Simulation summary

* Mo4Ta (I4/mmm): r2SCAN meta-GGA C_abs/V of a small sphere in water (400–700 nm) 9.7 μm²/μm³, C_abs/V of a small sphere in water (700–1350 nm) 3.7 μm²/μm³
* half-Heusler BiCuMg (F-43m): r2SCAN meta-GGA C_abs/V of a small sphere in water (400–700 nm) 6.6 μm²/μm³, C_abs/V of a small sphere in water (700–1350 nm) 3.4 μm²/μm³
* SbSnZr (Fddd): r2SCAN meta-GGA C_abs/V of a small sphere in water (400–700 nm) 11 μm²/μm³, C_abs/V of a small sphere in water (700–1350 nm) 4.1 μm²/μm³
* Ag4Ba2Mg5 (Fmmm): r2SCAN meta-GGA C_abs/V of a small sphere in water (400–700 nm) 27 μm²/μm³, C_abs/V of a small sphere in water (700–1350 nm) 4.3 μm²/μm³
* Heusler AlCo2Nb (Fm-3m): r2SCAN meta-GGA C_abs/V of a small sphere in water (400–700 nm) 4.8 μm²/μm³, C_abs/V of a small sphere in water (700–1350 nm) 3.0 μm²/μm³
* Au5Ca5Zn2 (C2/m): r2SCAN meta-GGA C_abs/V of a small sphere in water (400–700 nm) 32 μm²/μm³, C_abs/V of a small sphere in water (700–1350 nm) 5.1 μm²/μm³
* BiPd6Se2 (I4mm): r2SCAN meta-GGA C_abs/V of a small sphere in water (400–700 nm) 22 μm²/μm³, C_abs/V of a small sphere in water (700–1350 nm) 5.2 μm²/μm³
* Ag2BaMg4 (R-3m): r2SCAN meta-GGA C_abs/V of a small sphere in water (400–700 nm) 17 μm²/μm³, C_abs/V of a small sphere in water (700–1350 nm) 4.6 μm²/μm³
* DyGe3Ni (Cmmm): r2SCAN meta-GGA C_abs/V of a small sphere in water (400–700 nm) 14 μm²/μm³, C_abs/V of a small sphere in water (700–1350 nm) 4.3 μm²/μm³
* FeGeIr4Zn2 (P4/mmm): r2SCAN meta-GGA C_abs/V of a small sphere in water (400–700 nm) 11 μm²/μm³, C_abs/V of a small sphere in water (700–1350 nm) 4.5 μm²/μm³
* Ru5Ti4W (P4/mmm): r2SCAN meta-GGA C_abs/V of a small sphere in water (400–700 nm) 6.6 μm²/μm³, C_abs/V of a small sphere in water (700–1350 nm) 3.4 μm²/μm³
* NiSi2Y2Zn (Pmm2): r2SCAN meta-GGA C_abs/V of a small sphere in water (400–700 nm) 24 μm²/μm³, C_abs/V of a small sphere in water (700–1350 nm) 5.4 μm²/μm³
* PdTmZn (Pnma): r2SCAN meta-GGA C_abs/V of a small sphere in water (400–700 nm) 21 μm²/μm³, C_abs/V of a small sphere in water (700–1350 nm) 4.6 μm²/μm³
* Pb4Tl3 (I4/mmm): r2SCAN meta-GGA C_abs/V of a small sphere in water (400–700 nm) 9.8 μm²/μm³, C_abs/V of a small sphere in water (700–1350 nm) 3.3 μm²/μm³
* GaIr5Ti4 (P4/mmm): r2SCAN meta-GGA C_abs/V of a small sphere in water (400–700 nm) 8.9 μm²/μm³, C_abs/V of a small sphere in water (700–1350 nm) 5.1 μm²/μm³
* AuPt2Zn (R-3m): r2SCAN meta-GGA C_abs/V of a small sphere in water (400–700 nm) 22 μm²/μm³, C_abs/V of a small sphere in water (700–1350 nm) 4.0 μm²/μm³